Formula & Space group & Theory & Result \\
\hline
Y2Fe & C2/m & r²SCAN & free-carrier plasma frequency 1.83 eV; Fermi velocity vF (rms) 2.13 ×10⁵ m/s; ρ0 × λ 35.0 ×10⁻¹⁶ Ω m²; minimum unscreened plasma frequency 1.47 eV; highest plasma frequency ωp in any direction 2.00 eV; ρλ along the most favorable axis 27.7 ×10⁻¹⁶ Ω m² \\
Sr2Zn3GaSn4 & P-4m2 & r²SCAN & free-carrier plasma frequency 4.96 eV; Fermi velocity vF (rms) 10.1 ×10⁵ m/s; ρ0 × λ 22.3 ×10⁻¹⁶ Ω m²; minimum unscreened plasma frequency 1.32 eV; highest plasma frequency ωp in any direction 6.01 eV; ρλ along the most favorable axis 15.5 ×10⁻¹⁶ Ω m² \\
YCr2O6 & P-31m & r2SCAN+U & free-carrier plasma frequency 1.25 eV; Fermi velocity vF (rms) 1.56 ×10⁵ m/s; ρ0 × λ 50.6 ×10⁻¹⁶ Ω m²; minimum unscreened plasma frequency 1.06 eV; highest plasma frequency ωp in any direction 1.56 eV; ρλ along the most favorable axis 34.0 ×10⁻¹⁶ Ω m² \\
La2IrSi3 & Fmmm & r²SCAN & free-carrier plasma frequency 1.90 eV; Fermi velocity vF (rms) 3.19 ×10⁵ m/s; ρ0 × λ 47.0 ×10⁻¹⁶ Ω m²; minimum unscreened plasma frequency 1.73 eV; highest plasma frequency ωp in any direction 2.13 eV; ρλ along the most favorable axis 39.9 ×10⁻¹⁶ Ω m² \\
MgIrGe & P4/nmm & r²SCAN & free-carrier plasma frequency 4.48 eV; Fermi velocity vF (rms) 5.60 ×10⁵ m/s; ρ0 × λ 14.4 ×10⁻¹⁶ Ω m²; minimum unscreened plasma frequency 3.62 eV; highest plasma frequency ωp in any direction 4.85 eV; ρλ along the most favorable axis 12.7 ×10⁻¹⁶ Ω m² \\
TiIrPdAl & F-43m & r²SCAN & free-carrier plasma frequency 4.37 eV; Fermi velocity vF (rms) 4.27 ×10⁵ m/s; ρ0 × λ 11.0 ×10⁻¹⁶ Ω m² \\
Cu3SnBr2F6 & C2/m & r2SCAN+U & free-carrier plasma frequency 0.49 eV; Fermi velocity vF (rms) 0.97 ×10⁵ m/s; ρ0 × λ 220 ×10⁻¹⁶ Ω m²; minimum unscreened plasma frequency 0.09 eV; highest plasma frequency ωp in any direction 0.74 eV; ρλ along the most favorable axis 107 ×10⁻¹⁶ Ω m² \\
La6Pt5Cu & P-1 & r²SCAN & free-carrier plasma frequency 2.96 eV; Fermi velocity vF (rms) 3.57 ×10⁵ m/s; ρ0 × λ 21.5 ×10⁻¹⁶ Ω m²; minimum unscreened plasma frequency 2.79 eV; highest plasma frequency ωp in any direction 3.12 eV; ρλ along the most favorable axis 19.4 ×10⁻¹⁶ Ω m² \\